Computed values

r2SCAN meta-GGA predicts that Sc2SeS (R3m) has a plasmonic figure of merit −ε′/ε″ at 633 nm of 0.63, a fraction of incident sunlight absorbed by an opaque specimen of 49 %, a VLT (10 nm film) of 54 %, a spectral width of the hyperbolic regime of 0.00 eV and a mean imaginary part of the interband dielectric function from 800 to 2500 nm of 37.

r2SCAN meta-GGA gives hexagonal SnCdCa (P-62m) a plasmonic figure of merit −ε′/ε″ at 633 nm of 0.03, a fraction of incident sunlight absorbed by an opaque specimen of 43 %, a VLT (10 nm film) of 15 %, a spectral width of the hyperbolic regime of 0.00 eV and a mean imaginary part of the interband dielectric function from 800 to 2500 nm of 13.